Calculated properties

| Compound | Symmetry | Functional | Remark | Result |
|---|---|---|---|---|
| Pu2Ni4GaSi3 | No. 115 | r2SCAN | - | distance to the convex hull 0.0 meV per atom; E_coh 4.88 eV per atom; density of states at the Fermi level 0.91 per eV per atom; bare linear specific-heat coefficient γb 21.6 mJ/(mol K²); calculated density 9.59 g/cc; ΔEf with SOC -0.695 eV per atom |
| La4MgIn3 | No. 139 | r2SCAN | - | distance to the convex hull 36 meV per atom; E_coh 3.60 eV per atom; density of states at the Fermi level 0.86 per eV per atom; bare linear specific-heat coefficient γb 16.24 mJ/(mol K²); calculated density 6.16 g/cc |
| HfInGa2 | No. 139 | PET-MAD, harmonic, at constant volume, on a structure that the potential relaxed and DFT didn't | - | harmonic phonon heat capacity at 298 K calculated with a machine-learned potential 96.4 J/(mol K) |
| TiMo2CN2 | No. 156 | PBEsol+DMFT | - | coefficient of the T-linear term in the electronic heat capacity 9.984 mJ/(mol K²) |
| stannite-type copper cadmium tin selenide (Cu2CdSnSe4) | - | r2SCAN, harmonic | - | phonon entropy at 298 K calculated with r2SCAN 322.4 J/(mol K); r2SCAN maximum zone-center phonon frequency without the nonanalytic correction 228 cm-1; r²SCAN minimum phonon frequency (negative if imaginary, otherwise set to 0) 0 cm-1; lowest zone-centre optical mode frequency calculated with r2SCAN (negative if imaginary) 48 cm-1; average phonon frequency (r2SCAN) 133 cm-1; zero-point energy (ZPE) calculated with r2SCAN 24.7 meV per atom |
| Ca2Pd3Al | No. 166 | r2SCAN | - | distance to the convex hull 0.0 meV per atom; E_coh 4.16 eV per atom; density of states at the Fermi level 0.41 per eV per atom; bare linear specific-heat coefficient γb 5.82 mJ/(mol K²); calculated density 6.26 g/cc |
| V5W3 | Cmmm | PBEsol+DMFT | - | coefficient of the T-linear term in the electronic heat capacity 26.480 mJ/(mol K²) |
| non-crystalline SiB0.085N0.61 (2.596 g/cc) | - | r2SCAN+rVV10 | a learned potential made the glass | S_vib(300 K) 1.65 k_B per atom; zero-point energy 93.1 meV per atom |